At the r2SCAN+rVV10 level, tetragonal CsAlSb4Si2Se12 in P-42c shows a unit-cell volume (Z = 2) of 1174 Å³ and a volume per atom of 29.34 Å³. At the r²SCAN level, YPdZn in Pnma shows a unit-cell volume of 232.8 Å³, a number of atoms in the cell of 12 and a volume per atom of 19.40 Å³. At the r2SCAN+rVV10 level, hexagonal Ta3MoS8 in P63/mmc shows a unit-cell volume (Z = 2) of 457.4 Å³. According to r²SCAN, orthorhombic Dy3Ni3Ga8 in Immm has a unit-cell volume (Z = 2) of 470.7 Å³ and a volume per atom of 16.81 Å³. At the r2SCAN+U+rVV10 level, triclinic Fe2HBr6 in P-1 shows a unit-cell volume (18 atoms) of 513.2 Å³ and a volume per atom of 28.51 Å³. At the EAM (force field) level, TiTaNi2Al4 in Pmm2 (remark: doubtful: it relaxed to a cell whose proportions differ from the given one's by over 8%) shows a unit-cell volume (8 atoms) of 124.7 Å³ and a volume per atom of 15.59 Å³. At the PET-MAD-S 1.6 (machine-learned potential) level, orthorhombic PbSi3C2Ge2 in Cmm2 shows a unit-cell volume of 272.2 Å³ and a number of formula units Z of 2. According to MACE-MPA-0 (machine-learned potential), In3GaSe4 in I-42m has a unit-cell volume (16 atoms) of 452.7 Å³. At the r2SCAN+rVV10 level, rhombohedral Rb2Sr2NF3 in R-3m shows a unit-cell volume (hexagonal axes) of 478.8 Å³, a number of formula units Z of 3 and a volume per atom of 19.95 Å³. At the GGA-PBE level, tetragonal KLaNb2O6 in P4/mmm shows a unit-cell volume (Z = 1) of 133.4 Å³ and a volume per atom of 13.34 Å³. According to GGA-PBE, tetragonal BaNi2Bi2O in P4/mmm (remark: doubtful) has a unit-cell volume of 128.1 Å³ and a number of atoms in the cell of 6. At the r²SCAN level, TlIrF6 in R-3 shows a unit-cell volume (hexagonal axes) of 373.9 Å³ and a number of atoms in the cell of 24.